Task: estimate the r²SCAN+rVV10 result for C12H8CuIN2 [P-1, triclinic].
Answer: N 2p PDOS per atom integrated over occupied states 3.3, N 2p-band center vs. VBM (occupied states) -5.77 eV, H 1s PDOS per atom integrated over occupied states 0.6, H 1s-band center vs. VBM (occupied states) -7.31 eV, Cu 3d PDOS per atom integrated over occupied states 9.8 and Cu 3d-band center vs. VBM (occupied states) -1.19 eV

Q: What does r²SCAN give for GdPd3As2 [C2/m, monoclinic]?
A: The G-modulus is 38.5 GPa, the E is 105 GPa, the Poisson ratio (ν) is 0.37, the density ρ is 9.69 g/cc, the B is 130 GPa and the universal anisotropy factor AU is 0.45.

Q: What does r²SCAN+rVV10 give for C4H12O14P2Zn [P-1]?
A: The rms displacement of Zn along the a axis at 298 K is 0.103 Å, the rms displacement u_rms of Zn along [010] at T = 298 K is 0.098 Å, the root-mean-square displacement of zinc along the c axis at 298 K is 0.120 Å, the rms displacement of H along the a axis at 298 K is 0.186 Å, the rms displacement u_rms of H along [010] at T = 298 K is 0.188 Å and the root-mean-square displacement of hydrogen along the c axis at 298 K is 0.192 Å.

Q: What does r²SCAN+rVV10 give for Na2TlAsCl6 [R3]?
A: The E_hull is 68 meV/atom, the cohesive energy is 2.96 eV/atom, the density ρ is 3.37 g/cc and the SOC-corrected formation energy is -1.382 eV/atom.

Q: What does r²SCAN give for Mg2InTi3S8 [R-3m]?
A: The plasma frequency ωp is 0.39 eV, the RMS Fermi velocity is 1.04 ×10⁵ m/s, the figure of merit ρ0λ is 387 ×10⁻¹⁶ Ω m², the plasma frequency along the direction where it is lowest is 0.07 eV, the ħω_p (max) is 0.48 eV and the ρλ product along the best axis is 265 ×10⁻¹⁶ Ω m².

Task: estimate the GGA-PBEsol result for Ti2Bi [I4/mmm, tetragonal].
Answer: electronic density of states near the Fermi level (within about 0.2 eV) 1.226 states/eV per atom

Q: What does r²SCAN give for electron self-trapping in ordered Hf0.5Zr0.5O2 [P21, monoclinic]?
A: The trapping energy is 0.38 eV, the energy level below the conduction band minimum is 1.13 eV, the lattice deformation energy is 0.75 eV and the hopping activation energy Ea is 0.06 eV.

Task: estimate the r²SCAN result for MgIrPd2B [P4/mmm, tetragonal].
Answer: CIE L* 83, a* (CIELAB colour) -2, CIELAB b* (+ yellow, − blue) 3 and CIELAB chroma C* 4

Q: What does r²SCAN give for CeP6N12H4 [Fmm2, orthorhombic]?
A: The formation energy per atom is -0.62 eV/atom.

Q: What does r²SCAN+U give for Sr2TaMoO6 [I4/m]?
A: The magnitude of CQ(Ta) is 115 MHz, the highest Ta NQR frequency is 24.7 MHz, the electric field gradient (EFG) Vzz at molybdenum nuclei is 0.21 ×10²¹ V/m², the quadrupole asymmetry parameter for molybdenum is 0.00, the magnitude of CQ(Mo) is 0.111 MHz and the highest Mo NQR frequency is 0.033 MHz.

Task: estimate the r²SCAN result for EuNi2As2 [I4/mmm, tetragonal].
Answer: average on-site IFC (Eu) 89 N/m, average on-site IFC (Ni) 91 N/m and average on-site IFC (As) 143 N/m

Q: What does r²SCANh give for NiTeO4 [P21/c, monoclinic]?
A: The V/N is 10.8 Å³ per atom.

Task: estimate the r²SCAN+rVV10 result for a-Te0.79Sb0.21 (remark: a learned potential made the glass).
Answer: density ρ 5.873 g/cc, E 21.830 GPa, mean coordination 2.522, mean bond length 2.895 Å and ΔEf 0.054 eV/atom

Task: estimate the r²SCAN+rVV10 result for neutral v(Al) in CuAu-ordered Ga0.5Al0.5As.
Answer: vacancy-induced change in total magnetic moment 2.6 μ_B

Q: What does r²SCAN+rVV10 give for anti-Ruddlesden-Popper Ca4Sb2O?
A: The G-modulus is 38.0 GPa, the E is 92.7 GPa, the Poisson ratio (ν) is 0.22, the density ρ is 3.95 g/cc, the B is 55.2 GPa and the universal anisotropy factor AU is 0.14.

Q: What does HSE give for the (110) face of ordered Sr0.5Ca0.5Ag [P4/mmm, tetragonal] (10.6-Å-thick slab) (remark: doubtful: it includes the strain energy of another functional's geometry)?
A: The γ_surf is 0.52 J/m².